La₃BiO₇ in No. 63
functional: r2SCAN+rVV10
total magnetic moment: 0.00 μB/formula unit

LaPdGa in Pnma
functional: DFT (r2SCAN)
total magnetic moment: 0.00 μB/formula unit

C15 YRh₂
functional: DFT-PBEsol
total magnetic moment: 0.00 μB/formula unit

K2CoPt2S4 in Fmmm
functional: hybrid DFT (HSE06)
remark: the magnetic order is undecided
total magnetic moment: 0.00 μB/formula unit

La₂Co₂Ge₂C in No. 12
functional: DFT (r2SCAN)
total magnetic moment: 0.00 μB/formula unit

Sc₃As in No. 62
functional: DFT (r2SCAN)
total magnetic moment: 0.00 μB/formula unit

Co₂O(PO₄) in No. 15
functional: DFT (r2SCAN)
total magnetic moment: 0.00 μB/formula unit

W9Si in Cmmm
functional: DFT (r2SCAN)
total magnetic moment: 0.00 μB/formula unit

GaAl₃B₄ in No. 166
functional: DFT (r2SCAN)
total magnetic moment: 0.00 μB/formula unit

NaMgIrO₄ in No. 74
functional: DFT (r2SCAN)
total magnetic moment: 0.00 μB/formula unit

Pt5Ga3 in Pbam
functional: DFT (r2SCAN)
total magnetic moment: 0.00 μB/formula unit

Cu₄NiSi₂S₇ in No. 5
functional: DFT-PBEsol
remark: other calculations of this phase find no net moment
total magnetic moment: 1.31 μB/formula unit

Tl2S in P-3m1
functional: HSE06+D3
total magnetic moment: 0.00 μB/formula unit

AlU₃O₆(OH)₆ in No. 148
functional: r2SCAN+U
total magnetic moment: 0.00 μB/formula unit

LiLaS₂ in No. 119
functional: hybrid DFT (HSE06)
total magnetic moment: 0.00 μB/formula unit

Zr₃Ti₂ZnSb₃ in No. 193
functional: r2SCAN+rVV10
total magnetic moment: 0.00 μB/formula unit

Co₂TaNbO₈ in No. 12
functional: DFT (r2SCAN)
total magnetic moment: 0.00 μB/formula unit

LiSr₂Co₂N₃ in No. 15
functional: DFT (r2SCAN)
total magnetic moment: 0.00 μB/formula unit

YB in Pnma
functional: DFT (r2SCAN)
total magnetic moment: 0.00 μB/formula unit

MgRhIn in No. 47
functional: DFT (r2SCAN)
total magnetic moment: 0.00 μB/formula unit

RbVSe₂ in No. 70
functional: r2SCAN+rVV10
total magnetic moment: 0.00 μB/formula unit

RbYZnTe3 in Cmcm
functional: r2SCAN+rVV10
total magnetic moment: 0.00 μB/formula unit

DyTa3Se6 in P6322
functional: r2SCAN+rVV10
remark: 4f moments left out
total magnetic moment: 0.00 μB/formula unit

NaSrMnF₆ in No. 15
functional: PBE+U
remark: another spin order may be lower
total magnetic moment: 4.00 μB/formula unit